Within GGA-PBEsol, WTi3Si3Ge in Pm is found to have a volume of the conventional unit cell of 118.2 Å³, a number of formula units Z of 1 and a volume per atom of 14.77 Å³. Cs2LaUS4 in P2/m was studied in r2SCAN+rVV10, where its volume of the conventional unit cell (8 atoms) equals 250.7 Å³ and its volume per atom equals 31.34 Å³. Within r2SCAN+U+rVV10, VF4 in Pnnm is found to have a volume of the conventional unit cell (20 atoms) of 265.4 Å³. C3FN in P21/m was studied in rVV10 (remark: doubtful: two programs disagree under rVV10), where its volume of the conventional unit cell (10 atoms) equals 149.2 Å³.